First-principles data

Crystal; Symmetry; Method; Result
orthorhombic Cu3Ag2Al8; No. 65; r2SCAN; "main component Vzz of the EFG tensor at Ag 1.30 ×10²¹ V/m²; Ag-site field-gradient asymmetry parameter 0.38"
Ba3PtIn3Sn2; P-62m; r2SCAN; "main component Vzz of the EFG tensor at Ba 5.01 ×10²¹ V/m²; Ba-site field-gradient asymmetry parameter 0.36; magnitude of CQ(Ba) 28.6 MHz; highest Ba NQR frequency 14.6 MHz; main component Vzz of the EFG tensor at In -4.07 ×10²¹ V/m²; In-site field-gradient asymmetry parameter 0.28"
monoclinic Th2Co; No. 12; r2SCAN; "main component Vzz of the EFG tensor at Co -5.40 ×10²¹ V/m²; Co-site field-gradient asymmetry parameter 0.68; magnitude of CQ(Co) 54.8 MHz; highest Co NQR frequency 11.2 MHz"
monoclinic La6Ir3Te; No. 11; r2SCAN; "main component Vzz of the EFG tensor at Te 4.98 ×10²¹ V/m²; Te-site field-gradient asymmetry parameter 0.55"
1T-hafnium disulfide; -; r²SCAN+rVV10; "main component Vzz of the EFG tensor at Hf -1.49 ×10²¹ V/m²; Hf-site field-gradient asymmetry parameter 0.00; magnitude of CQ(Hf) 121 MHz; highest Hf NQR frequency 26.0 MHz; main component Vzz of the EFG tensor at S -0.42 ×10²¹ V/m²; S-site field-gradient asymmetry parameter 0.00"
trigonal Ba6RhPtAg; No. 163; r2SCAN; "main component Vzz of the EFG tensor at Ba -5.84 ×10²¹ V/m²; Ba-site field-gradient asymmetry parameter 0.87; magnitude of CQ(Ba) 33.3 MHz; highest Ba NQR frequency 18.7 MHz; main component Vzz of the EFG tensor at Rh -0.67 ×10²¹ V/m²; Rh-site field-gradient asymmetry parameter 0.00"
monoclinic La4SnAsS2; No. 10; r²SCAN+rVV10; "main component Vzz of the EFG tensor at Sn -1.23 ×10²¹ V/m²; Sn-site field-gradient asymmetry parameter 0.73; main component Vzz of the EFG tensor at As 1.98 ×10²¹ V/m²; As-site field-gradient asymmetry parameter 0.24; magnitude of CQ(As) 14.9 MHz; highest As NQR frequency 7.53 MHz"
CsRbBeI4; P21/m; r²SCAN+rVV10; "main component Vzz of the EFG tensor at Cs 2.10 ×10²¹ V/m²; Cs-site field-gradient asymmetry parameter 0.56; magnitude of CQ(Cs) 0.174 MHz; highest Cs NQR frequency 0.036 MHz; main component Vzz of the EFG tensor at Rb 2.10 ×10²¹ V/m²; Rb-site field-gradient asymmetry parameter 0.91"